crystal; space group; method; result
orthorhombic MnCu5; Cmmm; MS-B86bl; magnetic moment 0.70 μB per atom
orthorhombic SrRh2B2; Fddd; DFT-r2SCAN; "plasma frequency 2.32 eV; rms Fermi velocity 4.27 ×10⁵ m/s; resistivity times mean free path 41.0 ×10⁻¹⁶ Ω m²; lowest plasma frequency 1.69 eV; highest plasma frequency 2.71 eV; resistivity times mean free path along best axis 31.4 ×10⁻¹⁶ Ω m²"